Calculated properties

TaMnCoGa (F-43m) by HSE06 => calculated minimum direct energy gap 1.42 eV, calculated E_gap with SO coupling 1.01 eV, calculated min. direct gap (incl. SOC) 1.31 eV
(101) CsV2OS2 surface (P4/mmm), outermost layer a half layer of VO, subsurface S by r2SCAN => isotropic surface stress f (tensile positive) 1.1 N/m
Y3Ru2Ga (P4/mmm) by r2SCAN => (ρλ)_c 18.85 10⁻¹⁶ Ω m²
CuMnTeO6 (P42nm) by r²SCAN+U => shortest Mn–O bond length 1.93 Å, shortest Te–O bond length 1.93 Å, shortest Cu–O bond length 2.00 Å
Pm-3m BaZrO3(110) on Fm-3m Cu(110) by r²SCAN+rVV10 (remark: it rests on a soft mode; an idealized interface; this method failed its lab check) => inverse interfacial capacitance density in the static limit 0.8 m²/F, added EOT (electronic + ionic response) 0.3 Å
Ba2NiAgN (P4/mmm) by HSE06 => calculated band-gap energy 0.00 eV
La0.5Pb0.5O1.25 glass by r²SCAN+rVV10 (remark: a learned potential made the glass; the cells have voids) => mass density 7.10 g cm⁻³
MgGa2Al2 (C2/c) by r2SCAN => unscreened free-electron (Drude) plasma energy 7.96 eV, unscreened plasma energy (minimum over polarisation directions) 7.23 eV, lowest plasmon energy 14.13 eV, plasmonic figure of merit −ε′/ε″ at 633 nm 1.9, solar absorptance at zero transmittance 12 %, daylight transmittance of a 10 nm film 9 %
LuMn0.5V0.5O3 (Pnma), statistically disordered mixed crystal by r²SCAN+U => V/N 11.0 A^3/atom
Ca2(SO4)2·H2O (C2) by r2SCAN => electron effective mass in a direction tilted 10 degrees from the c axis 0.60 m_e, effective mass of electrons in the plane perpendicular to that direction 0.58 m_e
Bi2SiN2O2 (P-3m1) by HSEsol => calculated band-gap energy 1.80 eV
KZn2Br5 (P21/m) by r²SCAN+rVV10 => shortest Zn–Br bond length 2.32 Å, shortest K–Br bond length 3.49 Å